When RbNaAg2Te2 [P-3m1, no. 164] is calculated with r²SCAN, the volume of the conventional unit cell (6 atoms) is 179.0 Å³ and the volume per atom is 29.84 Å³.

When thallium(I) uranate (Tl2UO4) [P-3m1, no. 164] is calculated with r2SCAN+rVV10, the volume of the conventional unit cell (7 atoms) is 122.8 Å³.

When ZnGeS2 [R-3m, no. 166] is calculated with PBEsol, the volume of the conventional unit cell (hexagonal axes) is 208.9 Å³ and the number of formula units Z is 3.

We ran r²SCAN on AlB4O6N [P6_3mc, no. 186] and found that its volume of the conventional unit cell (48 atoms) is 361.0 Å³.

When ZrRh3B [Pm-3m] is calculated with PBEsol, the volume of the conventional unit cell is 68.44 Å³ and the number of atoms in the cell is 5.

We ran PET-MAD-S 1.6 (machine-learned potential) on Fr2AgBiCl6 [Fm-3m, no. 225] and found that its volume of the conventional unit cell (40 atoms) is 1258 Å³.

We ran r²SCAN on TlPbCuAs2S5 [P-1] and found that its volume of the conventional unit cell (Z = 2) is 483.4 Å³.

When CaLaMg [I4mm, no. 107] is calculated with r²SCAN, the volume of the conventional unit cell (Z = 2) is 207.3 Å³.

When FeNiCuGe2 [P3m1, no. 156] is calculated with r²SCAN, the volume of the conventional unit cell is 68.00 Å³, the number of formula units Z is 1 and the volume per atom is 13.60 Å³.

We ran HSEsol on SrBi2O6 [P-31m, no. 162] and found that its volume of the conventional unit cell (Z = 1) is 139.5 Å³ and its volume per atom is 15.50 Å³.

We ran optB88-vdW on Au2ZnGa3 [Pn-3m, no. 224] and found that its volume of the conventional unit cell is 237.0 Å³ and its number of atoms in the cell is 12.

We ran LDA on 1:2 ordered perovskite barium calcium tantalate and found that its volume of the conventional unit cell (Z = 1) is 211.1 Å³.

When potassium monouranate (K2UO4) [Cmmm, no. 65] is calculated with PBEsol, the volume of the conventional unit cell is 293.6 Å³ and the number of atoms in the cell is 14.

When ScMnGe [P4/nmm, no. 129] is calculated with PBEsol, the volume of the conventional unit cell is 96.33 Å³ and the number of formula units Z is 2.

We ran PET-OMat-S (machine-learned potential) on MgZrNi2 [P4_2/mmc, no. 131] and found that its volume of the conventional unit cell (16 atoms) is 249.0 Å³ and its volume per atom is 15.56 Å³.

We ran r2SCAN+SOC on PtSe2 [Pnnm] and found that its volume of the conventional unit cell (Z = 2) is 126.2 Å³.